Crystal	Space group	Theory	Result
ZnSc2O4	Fd-3m	DFT-LDA	unit cell volume 636.2 Å³; number of formula units Z 8
Zn$_{2}$Rh$_{3}$Ni	Cmmm	r²SCAN	unit cell volume 313.2 Å³; number of atoms in the cell 24; volume per atom 13.05 Å³
GaSnBi2	I-42d	r2SCAN+rVV10	unit cell volume 588.0 Å³; number of atoms in the cell 16; volume per atom 36.75 Å³
Ni3Sn	P63/mmc	SevenNet-0 (machine-learned potential)	unit cell volume 103.2 Å³; number of atoms in the cell 8; volume per atom 12.91 Å³
BONH$_{2}$	P2$_{1}$/c	HSE06+D3	unit cell volume (Z = 4) 166.8 Å³
ordered Sn$_{0.25}$Si$_{0.75}$	Imm2	PET-OMat-S (machine-learned potential)	unit cell volume 380.6 Å³; number of atoms in the cell 16
Ag$_{2}$Au$_{4}$Y	I4/mmm	SG4	unit cell volume 261.7 Å³; number of formula units Z 2
hexagonal gadox	-	SevenNet-0 (machine-learned potential)	unit cell volume 86.99 Å³; number of atoms in the cell 5
Zn13CrO14	P1	GGA-PBEsol	unit cell volume (28 atoms) 331.8 Å³
PbSi$_{3}$Ge$_{4}$	P-4m2	PW91	unit cell volume 196.8 Å³; number of atoms in the cell 8
covellite cupric sulfide	-	GGA-PBE	unit cell volume 209.1 Å³; number of formula units Z 6
ordered GeS$_{0.5}$Se$_{0.5}$	R-3m	r2SCAN+rVV10	unit cell volume (hexagonal axes) 247.1 Å³; number of atoms in the cell 12